Simulation summary

formula  symmetry  theory  result
ordered Cd0.5Zn0.5Te  P-4m2, No. 115  Stillinger-Weber (force field)  cell volume V (4 atoms) 124.2 Å³
CCoPtY2  P4/mmm, No. 123  PET-OMat-S (machine-learned potential)  cell volume V (Z = 1) 88.52 Å³; volume per atom 17.70 Å³
KEuCo4P4  Cmmm  r²SCAN  cell volume V 328.0 Å³; number of atoms in the cell 20
ScCo2Si2  I4/mmm  PET-OMat-S (machine-learned potential)  cell volume V (Z = 2) 136.6 Å³; volume per atom 13.66 Å³
As4Rb3Sb3  R3, No. 146  r²SCAN  cell volume V (hexagonal axes, 30 atoms) 1489 Å³
BaLu2O4  Cmcm, No. 63  r²SCAN  cell volume V 420.0 Å³; number of formula units Z 4; volume per atom 15.00 Å³
CdHg2Zn2Se5  R3m  HSE06  cell volume V (hexagonal axes, 30 atoms) 803.6 Å³
Pt2SSe5Ti  P3m1, No. 156  vdW-DF3-opt1  cell volume V (Z = 1) 184.5 Å³